At the r2SCAN+rVV10 level, cubic BeAl₂S₄ (Fd3̄m, #227) shows a magnetic moment per formula unit of 0.00 μB.
According to PBEsol, orthorhombic Fe₄O₅ (Cmcm, #63) (remark: other calculations of this phase find no net moment) has a magnetic moment per formula unit of 14.00 μB.
According to r2SCAN, Sr9In3O2 (P-3m1) has a magnetic moment per formula unit of 0.00 μB.
At the r2SCAN+rVV10 level, orthorhombic RhCo₂Cu₂Al (Imm2, #44) (remark: another spin order may be lower) shows a magnetic moment per formula unit of 4.12 μB.
At the PBEsol level, Nb5CoAl2 (I4/mcm) shows a magnetic moment per formula unit of 0.00 μB.
According to vdW-DF-cx, hexagonal Sm₂(OH)₃F₃ (P6̄, #174) (remark: 4f moments left out) has a magnetic moment per formula unit of 0.00 μB.
According to r2SCAN, monoclinic Rb₆Te₂O₉ (C2/c, #15) has a magnetic moment per formula unit of 0.00 μB.
At the r2SCAN level, orthorhombic HfWTi₂O₈ (C222, #21) (remark: another spin order may be lower) shows a magnetic moment per formula unit of 1.98 μB.
At the r2SCAN+rVV10 level, rhombohedral Al₂TiS₄ (R3m, #160) (remark: the magnetic order is undecided) shows a magnetic moment per formula unit of 1.16 μB.
According to r2SCAN, monoclinic RbCuFeO₂ (C2/m, #12) has a magnetic moment per formula unit of 0.00 μB.
At the r2SCAN+U level, monoclinic Sr₂Ni(PO₄)₂ (P2₁/c, #14) shows a magnetic moment per formula unit of 0.67 μB.
According to r2SCAN+U, spinel MnRh₂O₄ has a magnetic moment per formula unit of 0.00 μB.
At the vdW-DF-C09 level, Co4Cu5 (I4/mmm) (remark: another spin order may be lower) shows a magnetic moment per formula unit of 6.39 μB.
According to r2SCAN, orthorhombic Pr₃Cu₄Si₄ (Immm, #71) (remark: 4f moments left out) has a magnetic moment per formula unit of 0.00 μB.
At the r2SCAN level, triclinic Cu₂ZnGaAlSe₅ (P1, #1) shows a magnetic moment per formula unit of 0.00 μB.
According to r2SCAN, tetragonal AgCaF₄ (I4/mcm, #140) has a magnetic moment per formula unit of 0.00 μB.
According to r2SCAN, orthorhombic Re₃Ru (Imm2, #44) has a magnetic moment per formula unit of 0.00 μB.
At the PBEsol level, tetragonal CaFePdGe₂ (I4̄m2, #119) (remark: not the ground state) shows a magnetic moment per formula unit of 1.56 μB.
At the r2SCAN level, tetragonal PtNi₈ (I4/mmm, #139) shows a magnetic moment per formula unit of 6.56 μB.
According to r2SCAN+rVV10, monoclinic Tl₂RuBr₂Cl₄ (C2/m, #12) has a magnetic moment per formula unit of 0.00 μB.
At the r2SCAN+rVV10 level, Bi2Be3S6 (I-43m) shows a magnetic moment per formula unit of 0.00 μB.
According to LDA, monoclinic RuCo₂Ni (Cm, #8) (remark: another spin order may be lower) has a magnetic moment per formula unit of 2.11 μB.
At the r2SCAN+rVV10 level, orthorhombic Li₂Ge₂O₅ (Ccc2, #37) shows a magnetic moment per formula unit of 0.00 μB.
According to r2SCAN, Ti6Mn9Ga2Si (P-3m1) (remark: the magnetic order is undecided) has a magnetic moment per formula unit of 1.30 μB.